Calculated properties

When Pb replacing Ti in non-crystalline O$_{66.67}$Ti$_{33.33}$ (site average, E$_{F}$ − E$_{V}$ = 0, elemental references: fcc Pb, omega-phase Ti) is calculated with r²SCAN (remark: the same calculation in HSE06 failed its lab check; a learned potential made the glass), the formation energy (charge +1) is 7.22 eV, the formation energy (charge 0) is 7.70 eV, the formation energy (charge -1) is 9.64 eV and the formation energy (charge -2) is 10.56 eV.